Computed values

Calculations on ZnAg2SiSe4 [I-4, No. 82] with DFT-PBE yield a unit cell volume (16 atoms) of 398.0 Å³ and a volume per atom of 24.88 Å³.
Calculations on Cu2MnAl Heusler alloy [Fm-3m] with MS2 yield a unit cell volume of 202.6 Å³ and a number of formula units Z of 4.
Calculations on Hg5Mg3S7Se [P3m1, No. 156] with DFT-PBEsol yield a unit cell volume of 397.4 Å³ and a number of atoms in the cell of 16.
Calculations on Na5BrI4 [I4/mmm, No. 139] with PBEsol+D3(BJ) yield a unit cell volume of 592.3 Å³, a number of formula units Z of 2 and a volume per atom of 29.62 Å³.
Calculations on Bi6YNa [P4/mmm, No. 123] with PET-OMAD-S (machine-learned potential) yield a unit cell volume (8 atoms) of 233.0 Å³.
With DFT-r2SCAN, we obtain for CoIr2Mn4 [R-3m, No. 166] a unit cell volume (hexagonal axes, 21 atoms) of 309.6 Å³ and a volume per atom of 14.74 Å³.
Calculations on RbOsTaO6 [Imma] with r²SCAN+rVV10 yield a unit cell volume of 541.1 Å³, a number of atoms in the cell of 36 and a volume per atom of 15.03 Å³.
With DFT-PBE, we obtain for Sb2Ga2P3As [Pm, No. 6] a unit cell volume (8 atoms) of 224.9 Å³.
With DFT-PBEsol, we obtain for nickel monoaluminide [R-3m, No. 166] a unit cell volume (hexagonal axes, Z = 3) of 73.18 Å³ and a volume per atom of 12.20 Å³.
With DFT-PBEsol, we obtain for ilmenite-type LiTaO3 [R-3] a unit cell volume (hexagonal axes) of 333.7 Å³ and a number of atoms in the cell of 30.
Calculations on CuKSe [P63/mmc, No. 194] with MS2 yield a unit cell volume of 144.1 Å³ and a number of atoms in the cell of 6.
Calculations on HfSnS4 [Imma] with DFT-PBE yield a unit cell volume of 578.5 Å³, a number of formula units Z of 4 and a volume per atom of 24.10 Å³.
Calculations on BiY2O2 [I4/mmm, No. 139] with DFT-r2SCAN yield a unit cell volume of 201.9 Å³ and a number of atoms in the cell of 10.
Calculations on Nb2TaTi4CuPb2Ba4O22 [P4/mmm, No. 123] with DFT-r2SCAN yield a unit cell volume of 508.7 Å³ and a number of formula units Z of 1.
Calculations on Bi2LiKO6 [R32, No. 155] with SevenNet-l3i5 (machine-learned potential) yield a unit cell volume (hexagonal axes) of 426.7 Å³ and a number of atoms in the cell of 30.
Calculations on RhRu3 [P-6m2] with DFT-PBEsol yield a unit cell volume of 53.47 Å³, a number of formula units Z of 1 and a volume per atom of 13.37 Å³.